DFT results

According to PBEsol, cubic In$_{4}$GeS$_{4}$ (No. 205) (temperature: 300) has a lattice thermal conductivity along the most conductive direction at 300 K from the Boltzmann transport equation with PBEsol of 3.19 W/(m K), an average κ$_{L}$ at 300 K without isotope scattering (PBEsol, phonon BTE) of 3.20 W/(m K), a PBEsol-BTE ratio of four-phonon to total scattering for heat-transporting modes at T = 300 K of 6.7 %, a MFP above which phonons contribute half of κ$_{L}$ at 300 K from the Boltzmann transport equation with PBEsol of 196.7 nm, a phonon thermal conductivity in the a direction at 300 K from the BTE with PBEsol force constants of 3.19 W/(m K) and a lattice thermal conductivity along the b axis at 300 K from the Boltzmann transport equation with PBEsol of 3.19 W/(m K).

At the PBEsol level, chalcopyrite ZnSiAs2 (I-42d) (temperature: 300) shows a lattice thermal conductivity along the most conductive direction at 300 K from the Boltzmann transport equation with PBEsol of 20.17 W/(m K), an average κ$_{L}$ at 300 K without isotope scattering (PBEsol, phonon BTE) of 19.87 W/(m K), a PBEsol-BTE ratio of four-phonon to total scattering for heat-transporting modes at T = 300 K of 12.2 %, a MFP above which phonons contribute half of κ$_{L}$ at 300 K from the Boltzmann transport equation with PBEsol of 277.0 nm, a phonon thermal conductivity in the a direction at 300 K from the BTE with PBEsol force constants of 20.17 W/(m K) and a lattice thermal conductivity along the b axis at 300 K from the Boltzmann transport equation with PBEsol of 20.17 W/(m K). In experiments on it, the thermal conductivity is 14 W/(m K) (298 K).